Simulation summary

We ran r²SCAN+rVV10 on the (100) surface of Hg3ZnS4 (space group P-43m) (ending in half a plane of Hg over 2 S) and found that its outer atoms move out from slab middle (Hg) is -1.19 Å.
When the (010) AlCs3Te3 surface (space group P2_1/c, No. 14) (top layer Cs, then Te) is calculated with r²SCAN+rVV10, the outer atoms move out from slab middle (Cs) is -0.13 Å.
When the (112) surface of LaRh2B2C (space group I4/mmm) (ending in B over LaRh2C) is calculated with r2SCAN, the outer atoms move out from slab middle (B) is -0.40 Å.
We ran r2SCAN on the (10-10) Ga4LaSr surface (space group P6/mmm, No. 191) (top layer half a plane of SrLa, then 2 Ga) and found that its outer atoms move out from slab middle (Sr) is -0.17 Å and its outer atoms move out from slab middle (La) is -0.18 Å.
We ran r2SCAN on the (110) surface of Gd2Ni2In (space group Cmmm) (ending in half a plane of In over Ni) and found that its outer atoms move out from slab middle (In) is -0.08 Å.
We ran r²SCAN+rVV10 on the (110) Al2Eu3As4 surface (space group C2/c, No. 15) (top layer AlAs, then Eu) and found that its outer atoms move out from slab middle (Al) is -0.44 Å and its outer atoms move out from slab middle (As) is 0.19 Å.
We ran r2SCAN on the (001) surface of YFeCoB2 (space group I-4m2) (ending in half a plane of Y over B) and found that its outer atoms move out from slab middle (Y) is -0.36 Å.
When the (001) PdPb2Br6 surface (space group P2_1/c, No. 14) (top layer Br, then Br and Pb) is calculated with r²SCAN+rVV10, the outer atoms move out from slab middle (Br) is 0.15 Å.
We ran r²SCAN+U on the (010) surface of CsMn2V2O7Cl (space group Pma2) (ending in half a plane of Mn2Cl2 over Cs) and found that its outer atoms move out from slab middle (Mn) is -0.54 Å and its outer atoms move out from slab middle (Cl) is 1.08 Å.
When the (010) SrLiP3O9 surface (space group P-1, No. 2) (top layer O, then O, O and P) is calculated with r2SCAN, the outer atoms move out from slab middle (O) is 0.04 Å.
When the (010) RhMgCa4 surface (space group C2/c, No. 15) (top layer 2 Ca, then Mg) is calculated with r2SCAN, the outer atoms move out from slab middle (Ca) is 0.01 Å.
When the (0001) Hg3Sr surface (space group P6_3/mmc, No. 194) (top layer Hg3Sr, then Hg3Sr) is calculated with r2SCAN, the outer atoms move out from slab middle (Sr) is -0.06 Å and the outer atoms move out from slab middle (Hg) is 0.19 Å.
When the (11-20) surface of SrMnF6 (space group R-3m) (ending in 2 F over SrMnF2) is calculated with r²SCAN+U, the outer atoms move out from slab middle (F) is 0.05 Å.
When the (101) Pt3NiMg4 surface (space group I4/mmm, No. 139) (top layer half a plane of Ni, then Mg) is calculated with r2SCAN, the outer atoms move out from slab middle (Ni) is -0.50 Å.
When the (-111) TiHfO4 surface (space group P-1, No. 2) (top layer O, then O and O) is calculated with r2SCAN, the outer atoms move out from slab middle (O) is 0.07 Å.
When the (001) BaTeS3 surface (space group Pnma, No. 62) (top layer S, then Ba) is calculated with r²SCAN+rVV10, the outer atoms move out from slab middle (S) is 0.04 Å.
When the (100) surface of C15 HfFe2 (space group Fd-3m) (ending in half a plane of Hf over 2 Fe) is calculated with r2SCAN, the outer atoms move out from slab middle (Hf) is -0.22 Å.
When the (10-10) C14 Laves phase Ru2Sm surface (top layer Sm2Ru, then 2 Ru) is calculated with r2SCAN, the outer atoms move out from slab middle (Sm) is 0.19 Å and the outer atoms move out from slab middle (Ru) is -0.11 Å.
When the (10-10) Sn2ZrBa3O9 surface (space group P-3m1, No. 164) (top layer half a plane of O, then BaSnO, 2 O and BaZrO) is calculated with r2SCAN, the outer atoms move out from slab middle (O) is 0.44 Å.
We ran r²SCAN+U on the (010) monoclinic TiLi3F6 surface (top layer 3 Li, then Li6F12) and found that its outer atoms move out from slab middle (Li) is -0.46 Å.
When the (0001) Ru3Ta surface (space group R-3m, No. 166) (top layer 3 Ru, then Ta) is calculated with r2SCAN, the outer atoms move out from slab middle (Ru) is -0.07 Å.
We ran r2SCAN on the (210) CoVP surface (space group Pnma, No. 62) (top layer P, then V) and found that its outer atoms move out from slab middle (P) is 0.02 Å.
We ran r2SCAN on the (100) Ti2CuLa5O7S5 surface (space group Pnma, No. 62) (top layer S, then O) and found that its outer atoms move out from slab middle (S) is -0.16 Å.
We ran r²SCAN+U on the (001) MoSr2O4 surface (space group Pbca, No. 61) (top layer half a plane of O, then O, Sr2Mo, O, 2 O and O) and found that its outer atoms move out from slab middle (O) is -0.27 Å.
We ran r2SCAN on the (91-1) surface of KCr5S8 (space group C2/m) (ending in CrS3 (out of KCr5S8) over KCr4S5 (out of KCr5S8) and KCr5S8) and found that its outer atoms move out from slab middle (Cr) is -0.31 Å.
We ran r2SCAN on the (11-20) AlGaP2 surface (space group R3m, No. 160) (top layer AlGaP2, then AlGaP2) and found that its outer atoms move out from slab middle (Ga) is -0.43 Å, its outer atoms move out from slab middle (Al) is -0.42 Å and its outer atoms move out from slab middle (P) is 0.18 Å.
When the (001) surface of Rh2TiAl (space group I4/mmm) (ending in half a plane of TiAl over 2 Rh) is calculated with r2SCAN, the outer atoms move out from slab middle (Ti) is -0.38 Å and the outer atoms move out from slab middle (Al) is -0.29 Å.
When the (11-20) NaMnC3N3 surface (space group R-3, No. 148) (top layer N (out of CN2), then C, N, CN (out of CN2), C, Na2Mn2, C and CN2) is calculated with r2SCAN, the outer atoms move out from slab middle (N) is 0.49 Å.
When the (101) Sc4SiSe3 surface (space group I4/mmm, No. 139) (top layer half a plane of ScSe, then ScSe and ScSi) is calculated with r2SCAN, the outer atoms move out from slab middle (Sc) is -0.31 Å and the outer atoms move out from slab middle (Se) is 0.13 Å.
When the (01-12) GaNi3Mg2 surface (space group R-3m, No. 166) (top layer half a plane of NiGa, then Mg) is calculated with r2SCAN, the outer atoms move out from slab middle (Ga) is 0.01 Å and the outer atoms move out from slab middle (Ni) is -0.23 Å.
When the (012) surface of K2(OH)Br (space group P21/m) (ending in KHBr over O) is calculated with r2SCAN, the outer atoms move out from slab middle (Br) is 0.03 Å, the outer atoms move out from slab middle (H) is 0.01 Å and the outer atoms move out from slab middle (K) is -0.08 Å.
When the (112) surface of SrCo2GeN (space group Cmcm) (ending in Co over Ge) is calculated with r2SCAN, the outer atoms move out from slab middle (Co) is -0.29 Å.